Computed values

- Ge3Si [P-4m2]: DFT (r2SCAN) conventional cell volume 88.16 Å³, number of formula units Z 1
- PdIr3Se8 [C2/m]: r2SCAN+rVV10 unit cell volume (Z = 2) 477.1 Å³
- TiV3Mo2Ru2N4 [C2]: DFT (r2SCAN) cell volume V 269.2 Å³, number of atoms in the cell 24
- Au6In2Bi [C2/m]: r2SCAN+SOC unit cell volume 364.4 Å³, number of formula units Z 2, volume per atom 20.24 Å³
- SnGe2O6 [C2]: rigid-ion Morse (force field) unit cell volume (18 atoms) 327.0 Å³
- Hf3Co4Ni2Si6 [F222]: DFT-PBEsol cell volume 788.4 Å³, number of atoms in the cell 60, volume per atom 13.14 Å³
- K6AlO3 [C2/m]: DFT (r2SCAN) unit-cell volume 1654 Å³, number of atoms in the cell 40
- RbPbSbCl6 [P312]: DFT (LDA) (remark: doubtful: it relaxed to a cell whose proportions differ from the given one's by over 8%) volume of the conventional unit cell (Z = 1) 285.8 Å³
- HfSi2N4 [Imma]: GFN1-xTB (tight binding) conventional cell volume 278.0 Å³, number of formula units Z 4
- cubic LaAlO3 [Pm-3m]: PET-OMat-S (machine-learned potential) volume of the conventional unit cell (Z = 1) 55.31 Å³
- barium nickel tantalate [P-3m1]: DFT (r2SCAN) unit cell volume (15 atoms) 203.4 Å³, volume per atom 13.56 Å³
- Cu2ZnGeTe4 [I-4]: DFT (r2SCAN) conventional cell volume 434.9 Å³, number of atoms in the cell 16, volume per atom 27.18 Å³
- LaYAl2O6 [R32]: SevenNet-l3i5 (machine-learned potential) unit cell volume (hexagonal axes) 324.6 Å³, number of formula units Z 3
- CaYAgS3 [C2/m]: DFT (r2SCAN) unit cell volume (Z = 4) 530.2 Å³
- MnP-type IrSi [Pnma]: PET-MAD-S 1.6 (machine-learned potential) unit-cell volume 115.2 Å³, number of formula units Z 4, volume per atom 14.40 Å³
- Zr3O5(O2) [P2_1/c]: r2SCAN+rVV10 unit cell volume 448.4 Å³, number of atoms in the cell 40
- (CH4O)2(Br2) [P2_1/c]: r2SCAN+D4 unit-cell volume (28 atoms) 366.8 Å³
- CdMgO2 [P6_3/mmc]: r2SCANh unit cell volume 125.4 Å³, number of formula units Z 2, volume per atom 15.67 Å³
- HfTa3Cr8 [P-4m2]: DFT-PBEsol unit cell volume (Z = 1) 163.7 Å³, volume per atom 13.64 Å³
- MgSb2Se4 [C2/m]: r2SCAN+rVV10 volume of the unit cell (Z = 2) 363.0 Å³
- RhGa3P2 [P6_3/mmc]: r2SCAN+rVV10 volume of the unit cell 202.8 Å³, number of atoms in the cell 12, volume per atom 16.90 Å³
- hafnium oxide [P4_2/nmc]: hybrid DFT (HSE06) volume of the unit cell (Z = 2) 65.15 Å³
- YIn11N12 [Pmc2_1]: r2SCAN+rVV10 volume of the conventional unit cell (Z = 2) 751.2 Å³
- HfGe2O6 [C2/c]: DFT (r2SCAN) volume of the unit cell 505.4 Å³, number of atoms in the cell 36